BaTi₂Bi₂ (space group #139), double counting: fixed, bands: r2scan, kelvin: 600 by r²SCAN+DMFT at 600 K with a fixed double counting, paramagnetic → DMFT bandgap Eg in the PM phase 0.0 eV, largest dynamically screened local magnetic moment along a single axis in the paramagnetic phase (DMFT) 0.62 μB, largest DMFT instantaneous on-site magnetic moment (z component) 1.72 μB
CoRhBi2 (space group P-3m1), double counting: fixed, bands: r2scan, kelvin: 600 by r²SCAN+DMFT at 600 K with a fixed double counting, paramagnetic → DMFT bandgap Eg in the PM phase 0.0 eV, largest dynamically screened local magnetic moment along a single axis in the paramagnetic phase (DMFT) 0.58 μB, largest DMFT instantaneous on-site magnetic moment (z component) 1.50 μB
BaCoO3 (space group Pm-3m), double counting: following, bands: pbesol, kelvin: 600 by PBEsol+DMFT at 600 K, paramagnetic → DMFT bandgap Eg in the PM phase 0.0 eV, largest dynamically screened local magnetic moment along a single axis in the paramagnetic phase (DMFT) 2.71 μB, largest DMFT instantaneous on-site magnetic moment (z component) 2.94 μB
Sc2TiN3 (space group P-3m1), double counting: following, bands: r2scan, kelvin: 600 by r²SCAN+DMFT at 600 K, paramagnetic → DMFT bandgap Eg in the PM phase 0.0 eV, DMFT mass enhancement 1.12, DMFT instantaneous local magnetic moment 1.354 μB
Mn₂C (space group #58), double counting: fixed, bands: r2scan, kelvin: 600 by r²SCAN+DMFT at 600 K with a fixed double counting, paramagnetic → DMFT bandgap Eg in the PM phase 0.0 eV, largest dynamically screened local magnetic moment along a single axis in the paramagnetic phase (DMFT) 0.64 μB, largest DMFT instantaneous on-site magnetic moment (z component) 2.04 μB
FeNbTe₂ (space group #14) by r²SCAN+DMFT at 600 K with a fixed double counting, paramagnetic → DMFT bandgap Eg in the PM phase 0.0 eV, largest DMFT instantaneous on-site magnetic moment (z component) 2.12 μB, local magnetic moment at long times in dynamical mean-field theory 1.29 μB
Ti2Cr2GaC3 (space group P63/mmc), double counting: fixed, bands: r2scan, kelvin: 600 by r²SCAN+DMFT at 600 K with a fixed double counting, paramagnetic → DMFT bandgap Eg in the PM phase 0.0 eV, DMFT mass enhancement 1.48, DMFT Sommerfeld coefficient per mole of formula units 17.0 mJ/(mol K²), largest dynamically screened local magnetic moment along a single axis in the paramagnetic phase (DMFT) 0.54 μB, largest DMFT instantaneous on-site magnetic moment (z component) 1.99 μB
NbNi (space group #166) by PBEsol+DMFT at 600 K with a fixed double counting, paramagnetic → DMFT bandgap Eg in the PM phase 0.0 eV, DMFT mass enhancement 1.26, DMFT Sommerfeld coefficient per mole of formula units 6.5 mJ/(mol K²), largest DMFT instantaneous on-site magnetic moment (z component) 1.78 μB, largest dynamically screened local magnetic moment along a single axis in the paramagnetic phase (DMFT) 0.23 μB
ZrTa₂C₃ (space group #71) by r²SCAN+DMFT at 600 K with a fixed double counting, paramagnetic → DMFT bandgap Eg in the PM phase 0.0 eV, DMFT mass enhancement 1.03, largest DMFT instantaneous on-site magnetic moment (z component) 1.60 μB, largest dynamically screened local magnetic moment along a single axis in the paramagnetic phase (DMFT) 0.08 μB
Ti₂SiC MAX phase by PBEsol+DMFT at 600 K with a fixed double counting, paramagnetic → DMFT bandgap Eg in the PM phase 0.0 eV, DMFT mass enhancement 1.11, DMFT Sommerfeld coefficient per mole of formula units 4.9 mJ/(mol K²), DMFT instantaneous local magnetic moment 1.57 μB, local magnetic moment at long times in dynamical mean-field theory 0.09 μB
Cr₄ZnGaC₂ (space group #194), double counting: fixed, bands: pbesol, kelvin: 600 by PBEsol+DMFT at 600 K with a fixed double counting, paramagnetic → DMFT bandgap Eg in the PM phase 0.0 eV, DMFT mass enhancement 1.76, DMFT Sommerfeld coefficient per mole of formula units 36.5 mJ/(mol K²), largest dynamically screened local magnetic moment along a single axis in the paramagnetic phase (DMFT) 0.88 μB, largest DMFT instantaneous on-site magnetic moment (z component) 2.18 μB
Fe₂Co₃Sn (space group #12) by PBEsol+DMFT at 600 K with a fixed double counting, paramagnetic → DMFT bandgap Eg in the PM phase 0.0 eV, largest DMFT instantaneous on-site magnetic moment (z component) 2.49 μB, largest dynamically screened local magnetic moment along a single axis in the paramagnetic phase (DMFT) 2.13 μB
Hf₆Ti₂₀FeC₂₇ (space group #225), double counting: fixed, bands: r2scan, kelvin: 600 by r²SCAN+DMFT at 600 K with a fixed double counting, paramagnetic → DMFT bandgap Eg in the PM phase 0.0 eV, largest dynamically screened local magnetic moment along a single axis in the paramagnetic phase (DMFT) 1.07 μB, largest DMFT instantaneous on-site magnetic moment (z component) 1.91 μB
V₂CrCo₃Ga₂ (space group #224) by PBEsol+DMFT at 600 K with a fixed double counting, paramagnetic → DMFT bandgap Eg in the PM phase 0.0 eV, DMFT mass enhancement 1.72, DMFT Sommerfeld coefficient per mole of formula units 27.6 mJ/(mol K²), largest DMFT instantaneous on-site magnetic moment (z component) 2.08 μB, largest dynamically screened local magnetic moment along a single axis in the paramagnetic phase (DMFT) 0.53 μB
WCoB (space group #62), double counting: fixed, bands: r2scan, kelvin: 600 by r²SCAN+DMFT at 600 K with a fixed double counting, paramagnetic → DMFT bandgap Eg in the PM phase 0.0 eV, DMFT mass enhancement 1.18, DMFT Sommerfeld coefficient per mole of formula units 1.5 mJ/(mol K²), largest dynamically screened local magnetic moment along a single axis in the paramagnetic phase (DMFT) 0.05 μB, largest DMFT instantaneous on-site magnetic moment (z component) 1.40 μB
Mn₄FeSiB₂ (space group #140), double counting: fixed, kelvin: 600 by r²SCAN+DMFT at 600 K with a fixed double counting, paramagnetic → DMFT bandgap Eg in the PM phase 0.0 eV, largest DMFT instantaneous on-site magnetic moment (z component) 2.14 μB
GdNi₃Al₉ (space group #155) by r²SCAN+DMFT at 600 K with a fixed double counting, paramagnetic → DMFT bandgap Eg in the PM phase 0.0 eV, DMFT mass enhancement 1.04, DMFT Sommerfeld coefficient per mole of formula units 5.6 mJ/(mol K²), largest DMFT instantaneous on-site magnetic moment (z component) 0.93 μB, largest dynamically screened local magnetic moment along a single axis in the paramagnetic phase (DMFT) 0.01 μB
La₃Ni₄ (space group #63) by r²SCAN+DMFT at 600 K with a fixed double counting, paramagnetic → DMFT bandgap Eg in the PM phase 0.0 eV, DMFT mass enhancement 1.20, DMFT Sommerfeld coefficient per mole of formula units 12.3 mJ/(mol K²), largest DMFT instantaneous on-site magnetic moment (z component) 1.00 μB, largest dynamically screened local magnetic moment along a single axis in the paramagnetic phase (DMFT) 0.10 μB
Mn₃CoSi₄ (space group #146), double counting: fixed, bands: r2scan, kelvin: 600 by r²SCAN+DMFT at 600 K with a fixed double counting, paramagnetic → DMFT bandgap Eg in the PM phase 0.0 eV, local magnetic moment at long times in dynamical mean-field theory 0.45 μB
CaY₄Co₄RuC₅ (space group #84), double counting: fixed, bands: r2scan, kelvin: 600 by r²SCAN+DMFT at 600 K with a fixed double counting, paramagnetic → DMFT bandgap Eg in the PM phase 0.0 eV, largest dynamically screened local magnetic moment along a single axis in the paramagnetic phase (DMFT) 0.63 μB, largest DMFT instantaneous on-site magnetic moment (z component) 1.50 μB
CsCrN2 (space group Fd-3m), double counting: fixed, bands: r2scan, kelvin: 600 by r²SCAN+DMFT at 600 K with a fixed double counting, paramagnetic → DMFT bandgap Eg in the PM phase 0.0 eV, DMFT mass enhancement 1.21, DMFT Sommerfeld coefficient per mole of formula units 4.6 mJ/(mol K²), largest dynamically screened local magnetic moment along a single axis in the paramagnetic phase (DMFT) 0.20 μB, largest DMFT instantaneous on-site magnetic moment (z component) 1.78 μB
Ti3VO5 (space group Cm), double counting: following, bands: r2scan, kelvin: 600 by r²SCAN+DMFT at 600 K, paramagnetic → DMFT bandgap Eg in the PM phase 0.0 eV, local magnetic moment at long times in dynamical mean-field theory 2.15 μB, DMFT instantaneous local magnetic moment 2.48 μB
Lu₂Fe₃CoSi₄ (space group #129), double counting: fixed, bands: r2scan, kelvin: 600 by r²SCAN+DMFT at 600 K with a fixed double counting, paramagnetic → DMFT bandgap Eg in the PM phase 0.0 eV, largest dynamically screened local magnetic moment along a single axis in the paramagnetic phase (DMFT) 1.06 μB, largest DMFT instantaneous on-site magnetic moment (z component) 1.97 μB
thiospinel CuV₂S₄, double counting: fixed, bands: pbesol, kelvin: 600 by PBEsol+DMFT at 600 K with a fixed double counting, paramagnetic → DMFT bandgap Eg in the PM phase 0.0 eV, DMFT mass enhancement 2.32, DMFT Sommerfeld coefficient per mole of formula units 29.8 mJ/(mol K²), largest dynamically screened local magnetic moment along a single axis in the paramagnetic phase (DMFT) 1.31 μB, largest DMFT instantaneous on-site magnetic moment (z component) 2.13 μB; vs measured: CuV2S4 (spinel, Fd-3m): band gap = 0 eV (a metal, no gap)